Simulation summary

formula; functional; remark; result
bilayer with PtSeTe on top of Mo0.75W0.25Te2; r2SCAN+rVV10; -; "interface binding energy 15.7 meV Å⁻²; separation between the two sheets 3.86 Å; interface dipole barrier 0.0688 eV"
bilayer with PtS2 on top of PtSeS; r2SCAN+rVV10; -; "interface binding energy 14.9 meV Å⁻²; separation between the two sheets 3.31 Å; interface dipole barrier -0.0274 eV"
bilayer with CdI2 on top of WSe2; r2SCAN+rVV10; -; "interface binding energy 12.7 meV Å⁻²; separation between the two sheets 3.70 Å; interface dipole barrier -0.0518 eV"
bilayer with PtO2 on top of MoSe2; r2SCAN+rVV10; -; "interface binding energy 18.0 meV Å⁻²; separation between the two sheets 3.05 Å; interface dipole barrier 0.203 eV"
ZrNBr on In2Se3-oct; r2SCAN+rVV10; -; "interface binding energy 12.67 meV Å⁻²; separation between the two sheets 3.542 Å; interface dipole barrier -0.081 eV"
bilayer with LaOI on top of ZrS2; r2SCAN+rVV10; -; "interface binding energy 11.4 meV Å⁻²; separation between the two sheets 3.53 Å; interface dipole barrier -0.106 eV"
ZrS2 on MoTe2; r2SCAN+rVV10; unreliable, as it has next to no gap; "interface binding energy 15.8 meV Å⁻²; separation between the two sheets 3.57 Å; interface dipole barrier 0.242 eV"
bilayer with ZrNBr on top of HgI2; r2SCAN+rVV10; -; "interface binding energy 9.59 meV Å⁻²; separation between the two sheets 3.63 Å; interface dipole barrier -0.0344 eV"
bilayer with Mo0.75W0.25Te2 on top of WSeS; r2SCAN+rVV10; -; "interface binding energy 17.5 meV Å⁻²; separation between the two sheets 3.63 Å; interface dipole barrier -0.0891 eV"
bilayer with GaSe on top of WTe2; r2SCAN+rVV10; -; "interface binding energy 14.41 meV Å⁻²; separation between the two sheets 3.771 Å; interface dipole barrier 0.003 eV"
bilayer with WTeSe on top of MoS2; r2SCAN+rVV10; -; "interface binding energy 17.72 meV Å⁻²; separation between the two sheets 3.449 Å; interface dipole barrier -0.041 eV"
bilayer with PbBi2Te4 on top of Bi2Te3; r2SCAN+rVV10; -; "interface binding energy 13.97 meV Å⁻²; separation between the two sheets 3.584 Å"
YOBr on MgAl2S4; r2SCAN+rVV10; -; "interface binding energy 10.2 meV Å⁻²; separation between the two sheets 3.86 Å; interface dipole barrier 0.0238 eV"